DFT results

| formula | space group | case | theory | enthalpy of mixing [meV per atom] | regular solution parameter Ω [eV per shared site] | volumetric mass density [g/cm3] | volume expansion relative to Vegard's rule [%] |
|---|---|---|---|---|---|---|---|
| SnSe1.481Te0.519 | P-3m1 | random alloy | r2SCAN+rVV10 | 13.6 | 0.106 | 5.93 | 1.3 |